Calculated properties

r²SCAN+rVV10 gives C₁₄H₂₀N₂S₂ (P1̄) a hole mass (along a) of 1.4 m_e and a hole mass (at 15° from the normal to the ac plane) of 30 m_e.